Compound	Symmetry	Theory	Remark	Relative energy vs. the Pmma polymorph [meV atom⁻¹]
rhombohedral NbCo	R$\bar{3}$m	RPA@PBEsol	doubtful: it includes the strain energy of another functional's geometry	327.2